## Na<sub>2</sub>Hf(BO<sub>3</sub>)<sub>2</sub> (#148)
DFT (r2SCAN) results
electron mass (in the ab plane): 0.94 m_e
electron mass (along c): 0.49 m_e

## LiGaVO4 (C2/m)
r2SCAN+U results
electron mass (at 5° from the normal to the bc plane): 1.9 m_e
electron mass (along b): 3.5 m_e
electron mass (at 5° from c): 8.3 m_e

## C<sub>22</sub>H<sub>26</sub>CdN<sub>4</sub>O<sub>6</sub> (#5)
r2SCAN+rVV10 results
electron mass (along b): 0.98 m_e
electron mass (along c): 5.9 m_e

## CuNiSbSe3 (P212121)
DFT (r2SCAN) results
electron mass (along b): 0.43 m_e
electron mass (along a): 0.44 m_e
electron mass (along c): 0.75 m_e

## C<sub>18</sub>H<sub>13</sub>N<sub>3</sub>O<sub>3</sub> (#2)
r2SCAN+rVV10 results
electron mass (at 6° from the normal to the bc plane): 10 m_e
electron mass (at 9° from b): 24 m_e

## MgGeS<sub>3</sub> (#14)
r2SCAN+rVV10 results
electron mass (at 2° from c): 0.25 m_e
electron mass (across that direction): 0.78 m_e

## Fr<sub>2</sub>GeTe<sub>3</sub>O<sub>12</sub> (#166)
DFT (r2SCAN) results
electron mass (in the ab plane): 0.27 m_e
electron mass (along c): 0.25 m_e

## Sr<sub>2</sub>YInS<sub>5</sub> (#36)
DFT (r2SCAN) results
electron mass (along a): 0.25 m_e
electron mass (along c): 0.41 m_e
electron mass (along b): 1.1 m_e

## LiMnFeO4 (Imma)
r2SCAN+U results
electron mass (along a): 0.92 m_e
electron mass (along c): 1.4 m_e
electron mass (along b): 1.6 m_e

## PuH2I3 (P-1)
r2SCAN+rVV10 results
electron mass (at 4° from a): 3.0 m_e
electron mass (at 23° from [101]): 28 m_e

## AuOsBr<sub>6</sub> (#12)
r2SCAN+rVV10 results
electron mass (at 2° from [101]): 0.79 m_e
electron mass (along b): 6.7 m_e
electron mass (along [10−1]): 31 m_e

## SrPuCl6 (R-3)
r2SCAN+rVV10 results
electron mass (along c): 20 m_e

## MnRhPuO6 (C2/c, monoclinic)
r2SCAN+U results
electron mass (at 13° from [101]): 0.81 m_e
electron mass (at 17° from [10−1]): 3.4 m_e
electron mass (along b): 4.6 m_e

## Mg<sub>2</sub>Zr<sub>5</sub>O<sub>12</sub> (#2)
DFT (r2SCAN) results
electron mass (at 30° from the normal to the ac plane): 4.0 m_e
electron mass (at 7° from [01−1]): 4.9 m_e
electron mass (at 17° from a): 7.1 m_e

## K3ZrS3 (C2/m)
r2SCAN+rVV10 results
electron mass (at 6° from [10−1]): 0.62 m_e
electron mass (along b): 0.96 m_e
electron mass (along [101]): 1.3 m_e

## Ag<sub>5</sub>PdF<sub>8</sub> (#82)
DFT (r2SCAN) results
electron mass (along c): 6.6 m_e